Computed values

rVV10 gives SiH4 [I-43m, no. 217] (remark: doubtful: two programs disagree under rVV10) a unit cell volume of 127.1 Å³ and a number of atoms in the cell of 10.
LDA predicts that TiVGe4 [F222] has a unit cell volume of 347.6 Å³ and a number of atoms in the cell of 24.
PBEsol predicts that Sn2ZrSi3O12 [P1, no. 1] has a unit cell volume of 266.5 Å³, a number of atoms in the cell of 18 and a volume per atom of 14.81 Å³.
rSCAN gives SnTiO4 [Pnc2, no. 30] a unit cell volume of 133.4 Å³ and a number of formula units Z of 2.
PBEsol gives zinc-blende ZnS a unit cell volume of 153.8 Å³, a number of atoms in the cell of 8 and a volume per atom of 19.22 Å³.
r2SCAN predicts that Ti4Mg2CN [P-3m1, no. 164] has a unit cell volume (8 atoms) of 120.4 Å³ and a volume per atom of 15.04 Å³.
PBEsol predicts that sinoite (Si2ON2) has a unit cell volume of 239.4 Å³ and a number of atoms in the cell of 20.
r2SCAN+rVV10 predicts that AlTlAs2O6 [R3, no. 146] has a unit cell volume (hexagonal axes, 30 atoms) of 433.5 Å³ and a volume per atom of 14.45 Å³.